Calculated properties

LDA run on LiRbSe [P4/nmm, #129] finished: unit-cell volume (Z = 2) = 146.0 Å³
PBE run on W5Hf2N7 [C2/m, #12] finished: volume of the unit cell (28 atoms) = 330.0 Å³
r2SCAN run on Cs8AuTl3In8 [R-3c] finished: unit cell volume (hexagonal axes, Z = 6) = 5412 Å³
PBE run on Co11TiDy [Imm2, #44] finished: unit-cell volume (Z = 2) = 323.4 Å³
r²SCAN+U run on ZrCr2Ba3O9 [C2, #5] finished: unit cell volume = 388.5 Å³, number of atoms in the cell = 30
SevenNet-0 (machine-learned potential) run on CdZn2Mg2O5 [Imm2, #44] finished: volume of the conventional unit cell = 263.7 Å³, number of formula units Z = 2
rVV10 run on ScSiSe3 [P-31m, #162] finished: conventional cell volume (Z = 2) = 249.0 Å³
r²SCAN+rVV10 run on DyLa2Tl3Se6 [C2/m, #12] finished: unit cell volume (24 atoms) = 733.7 Å³, volume per atom = 30.57 Å³
PBEsol run on TiHfSiGeO8 [I-4m2, #119] finished: conventional cell volume = 254.5 Å³, number of atoms in the cell = 24, volume per atom = 10.60 Å³
r²SCAN+rVV10 run on SnGe2As4 [P-42m, #111] finished: unit cell volume = 171.9 Å³, number of formula units Z = 1, volume per atom = 24.56 Å³
r2SCAN run on Ni7Li5O12 [P1, #1] finished: cell volume V (Z = 1) = 203.0 Å³
r2SCAN run on NbKN2 [I-42d, #122] finished: unit cell volume = 292.8 Å³, number of formula units Z = 4
HSE12s run on Rh3Ti [R-3m, #166] finished: unit cell volume (hexagonal axes, 12 atoms) = 163.6 Å³
r2SCAN run on molybdenum(VI) oxide [R3c, #161] finished: volume of the conventional unit cell (hexagonal axes) = 323.3 Å³, number of formula units Z = 6
rev-vdW-DF2 run on Cd3SeTe2 [P-3m1] (remark: doubtful: two programs disagree under rev-vdW-DF2) finished: unit cell volume (Z = 1) = 158.5 Å³
B3LYP run on Rb4Ge(P2S6)2 [C2/c] finished: unit cell volume (Z = 4) = 2753 Å³